{"compound": "tetragonal HfFeGe", "space_group": "I4/mmm, #139", "method": "OFR2", "magnetic moment [μB per formula unit]": 1.72}
{"compound": "orthorhombic SrMn3(PO4)3", "space_group": "Imma, #74", "method": "r2SCAN+U", "total moment μ_tot [μB per formula unit]": 0.00}
{"compound": "tetragonal ZrPd2Co", "space_group": "P4/mmm, #123", "method": "LDA", "net magnetic moment [μB per formula unit]": 0.69}
{"compound": "cubic K2FeIO6", "space_group": "Fm-3m, #225", "method": "r²SCAN", "magnetic moment per formula unit [μB]": 0.00}
{"compound": "rhombohedral TiVCl6", "space_group": "R-3, #148", "method": "r2SCAN+U", "net moment m per formula unit [μB]": 3.00}
{"compound": "monoclinic Fe3Ir5", "space_group": "P2/m, #10", "method": "GGA-PBEsol", "magnetic moment [μB per formula unit]": 0.00}
{"compound": "rhombohedral Ge3As2Te6", "space_group": "R3m, #160", "method": "rev-vdW-DF2", "magnetic moment per formula unit [μB]": 0.00}
{"compound": "tetragonal CeAgCuGe2", "space_group": "I-4m2, #119", "method": "GGA-PBE", "remark": "another spin order may be lower", "magnetic moment [μB per formula unit]": 0.72}
{"compound": "orthorhombic HfNbTi2O8", "space_group": "Cmm2, #35", "method": "r²SCAN", "remark": "another spin order may be lower", "total spin moment [μB per formula unit]": 1.00}
{"compound": "orthorhombic MgCd2O3", "space_group": "Cmc21, #36", "method": "HSE06", "total magnetic moment [μB per formula unit]": 0.00}
{"compound": "schneiderhöhnite (Fe4As5O13)", "method": "vdW-DF2", "remark": "not the ground state", "magnetic moment [μB/formula unit]": 18.99}
{"compound": "K2CdSiTe4", "space_group": "C2", "method": "r2SCAN+rVV10", "magnetic moment [μB per formula unit]": 0.00}
{"compound": "trigonal PtIrNi", "space_group": "P3m1, #156", "method": "AM05", "remark": "another spin order may be lower", "total spin moment [μB per formula unit]": 0.80}
{"compound": "Mg2Pt4Si", "space_group": "P4/mmm", "method": "r²SCAN", "total magnetic moment [μB/formula unit]": 0.00}
{"compound": "Mg2AlSbN4", "space_group": "Pmn21", "method": "r²SCAN", "magnetic moment per formula unit [μB]": 0.00}
{"compound": "tetragonal LaVGe", "space_group": "P4/nmm, #129", "method": "r²SCAN", "magnetic moment [μB per formula unit]": 0.00}
{"compound": "tetragonal KTl2TaSe4", "space_group": "I-42m, #121", "method": "r2SCAN+rVV10", "magnetic moment per formula unit [μB]": 0.00}
{"compound": "cubic Y4PdGa12", "space_group": "Im-3m, #229", "method": "r²SCAN", "total spin moment per formula unit [μB]": 0.00}
{"compound": "tetragonal YFeCrSi2", "space_group": "I-4m2, #119", "method": "WC", "remark": "other calculations of this phase find no net moment", "total spin moment [μB/formula unit]": 2.96}
{"compound": "orthorhombic Cs2Cd3Pb", "space_group": "Pmma, #51", "method": "r²SCAN", "magnetic moment [μB/formula unit]": 0.00}
{"compound": "trigonal Ti3NbAl2", "space_group": "P-3m1, #164", "method": "r²SCAN", "remark": "the magnetic order is undecided", "net magnetic moment [μB per formula unit]": 0.11}
{"compound": "orthorhombic LiCaN", "space_group": "Pnma, #62", "method": "optB86b-vdW", "net moment [μB/formula unit]": 0.00}
{"compound": "hexagonal Li7MgB7", "space_group": "P-6m2, #187", "method": "r²SCAN", "net magnetic moment [μB/formula unit]": 0.00}
{"compound": "tetragonal NbRe2", "space_group": "I4/mmm, #139", "method": "r²SCAN", "magnetic moment [μB/formula unit]": 0.00}